Q: What does DFT (PBEsol) give for orthorhombic K2AgAuCl5F [Fmm2, No. 42]?
A: The unit cell volume is 1008 Å³ and the number of formula units Z is 4.

Q: What does DFT (PBE) give for Ge5Si3 [P3m1]?
A: The unit-cell volume is 180.0 Å³ and the number of atoms in the cell is 8.

Q: What does DFT (PBEsol) give for hexagonal TaW2ReP4 [P-6m2, No. 187]?
A: The volume of the unit cell (8 atoms) is 115.5 Å³.

Q: What does PET-OMat-S (machine-learned potential) give for C15 ZrMo2 [Fd-3m, No. 227]?
A: The unit-cell volume is 441.3 Å³ and the number of atoms in the cell is 24.

Q: What does r2SCAN meta-GGA give for rhombohedral Na3CoCr3S8 [R-3m, No. 166]?
A: The cell volume (hexagonal axes, Z = 3) is 827.6 Å³.

Task: estimate the DFT (PBEsol) result for rhombohedral Zn5S2Se2Te [R3m, No. 160].
Answer: unit-cell volume (hexagonal axes) 665.2 Å³ and number of atoms in the cell 30

Q: What does r2SCAN+D3(BJ) give for trigonal CdTe [P-3m1, No. 164]?
A: The volume of the conventional unit cell is 134.5 Å³ and the number of formula units Z is 2.

Q: What does HSE06+D3 give for ZrICl [C2/m]?
A: The unit cell volume (12 atoms) is 328.6 Å³.

Q: What does DFT-LDA give for orthorhombic LiCN [Pmmn, No. 59]?
A: The cell volume V (Z = 2) is 63.82 Å³.

Q: What does DFT (PBEsol) give for chalcopyrite AgTlSe2?
A: The cell volume is 454.4 Å³ and the number of atoms in the cell is 16.

Task: estimate the DFT (PBEsol) result for tetragonal Sc5PdGe4 [P4/mmm, No. 123].
Answer: unit cell volume 180.2 Å³ and number of atoms in the cell 10

Q: What does r2SCAN+U give for orthorhombic CsSrTiF6 [Imma, No. 74]?
A: The cell volume V is 648.4 Å³, the number of atoms in the cell is 36 and the volume per atom is 18.01 Å³.